Calculated properties

crystal  space group  case  functional  remark  result  measured
Mo2O3 (molybdenum(III) oxide)  R-3c  temperature: 300, mass of: Mo, mass: 27.0  Boltzmann equation in the hybrid HSE06, with Mo's mass set to 27  without scattering by electrons  lattice thermal conductivity along the b axis at room temperature from the Boltzmann transport equation in HSE06 with the atomic mass of one element changed 52.79 W/(m·K); κ_lat,c (300 K, BTE, HSE06, mass substitution on one element) 77.45 W/(m·K)  -
GaN (gallium nitride)  P4_2/mnm  -  r2SCAN  -  E_hull 56 meV atom⁻¹; cohesive energy Ec 4.41 eV/atom; ρ_calc 5.84 g/cc  GaN (P63mc): density = 6.1 g/cm³ (298 K); GaN (wurtzite, P63mc): cohesive energy = 4.53 eV per atom
SbAs7O12  P1  -  SevenNet-0+D3(BJ) (machine-learned potential)  -  lowest optical-branch frequency at the BZ center (negative for an imaginary mode) 36.74 cm⁻¹  -
CsInTe2  I-4m2  -  WC  -  lowest optical-branch frequency at the BZ center (negative for an imaginary mode) 44.36 cm⁻¹  -